* HfY2Si (space group C2/m): r²SCAN volume of the conventional unit cell (Z = 40) 4006 Å³, volume per atom 25.04 Å³
* HgGeS (space group P3m1): LDA (remark: doubtful: it relaxed to a cell whose proportions differ from the given one's by over 8%) volume of the conventional unit cell 66.25 Å³, number of atoms in the cell 3
* Sr3AlNbO7 (space group I4mm): PBEsol volume of the conventional unit cell (24 atoms) 312.0 Å³, volume per atom 13.00 Å³
* WCuNO6 (space group P-1): r²SCAN+rVV10 volume of the conventional unit cell (18 atoms) 288.2 Å³
* TiSc2BaO6 (space group R32): PBE volume of the conventional unit cell (hexagonal axes, 30 atoms) 406.6 Å³
* SrRh4P3 (space group P4/mmm): PBEsol volume of the conventional unit cell 130.7 Å³, number of atoms in the cell 8
* Al2In3As2Sb3 (space group Imm2): PBE volume of the conventional unit cell 618.2 Å³, number of formula units Z 2
* PbHfB2O6 (space group R-3): r²SCAN volume of the conventional unit cell (hexagonal axes) 369.0 Å³, number of formula units Z 3
* Sr2CaNBi (space group P4/mmm): r²SCAN volume of the conventional unit cell (Z = 1) 134.7 Å³, volume per atom 26.94 Å³
* PtOF2 (space group Cmmm): r²SCAN+rVV10 volume of the conventional unit cell 119.3 Å³, number of formula units Z 2
* C10H4Bi2S2 (space group P21/c): r²SCAN+D3(BJ) volume of the conventional unit cell (36 atoms) 510.3 Å³, volume per atom 14.18 Å³
* SrCaTe2 (space group R3m): PET-OMat-S (machine-learned potential) volume of the conventional unit cell (hexagonal axes, 12 atoms) 427.6 Å³
* ZnMg2Cd3S4Se2 (space group P3m1): LDA volume of the conventional unit cell (Z = 1) 286.5 Å³, volume per atom 23.88 Å³
* MoTiZn2N4 (space group P3m1): r²SCAN volume of the conventional unit cell 84.72 Å³, number of formula units Z 1
* ThInLiTe3 (space group Cmcm): r²SCAN+rVV10 volume of the conventional unit cell (24 atoms) 785.5 Å³
* Al4FeMnMo6C4 (space group Cm): r²SCAN volume of the conventional unit cell (32 atoms) 405.1 Å³, volume per atom 12.66 Å³
* Tm4N3S (space group R-3m): HSE06 volume of the conventional unit cell (hexagonal axes) 361.4 Å³, number of formula units Z 3
* Ta2NbZrGe2 (space group P4mm): r²SCAN+SOC volume of the conventional unit cell (6 atoms) 107.4 Å³, volume per atom 17.90 Å³
* half-Heusler NiDySb: LDA volume of the conventional unit cell 237.4 Å³, number of atoms in the cell 12
* rutile GeO2 (space group P42/mnm): PET-OMAD-S (machine-learned potential) volume of the conventional unit cell 56.51 Å³, number of atoms in the cell 6, volume per atom 9.418 Å³
* Sr3Na3P2Sb (space group P-62m): PBEsol volume of the conventional unit cell (Z = 1) 239.3 Å³, volume per atom 26.59 Å³
* ZnCd4Se3S2 (space group C2): Stillinger-Weber (force field) volume of the conventional unit cell 509.2 Å³, number of formula units Z 2
* alpha-germanium(II) selenide (space group Pnma): vdW-DF-cx volume of the conventional unit cell 179.4 Å³, number of atoms in the cell 8
* In3Hg3AsP2Se3 (space group Cm): r²SCAN volume of the conventional unit cell (Z = 2) 669.8 Å³
* FeZr3B4 (space group Pmmm): r²SCAN volume of the conventional unit cell 95.60 Å³, number of formula units Z 1
* Ba(OH)Br (space group Pnma): r²SCAN volume of the conventional unit cell (Z = 4) 351.2 Å³, volume per atom 21.95 Å³
* InAl2As2Sb (space group Cm): PBE volume of the conventional unit cell (12 atoms) 329.5 Å³, volume per atom 27.46 Å³
* SnPb4Se5 (space group I4/mmm): PBE volume of the conventional unit cell 592.7 Å³, number of atoms in the cell 20
* NdGeC6 (space group P6/mmm): r²SCAN+D4 volume of the conventional unit cell 191.8 Å³, number of atoms in the cell 16
* phosphorus(III) oxide (space group P21/m): r²SCAN+rVV10 volume of the conventional unit cell (Z = 2) 296.6 Å³
* Pb3Ru7 (space group C2/m): HSE06 volume of the conventional unit cell (Z = 2) 320.5 Å³, volume per atom 16.03 Å³
* BaSrMg4 (space group F-43m): r²SCAN volume of the conventional unit cell 783.7 Å³, number of formula units Z 4, volume per atom 32.65 Å³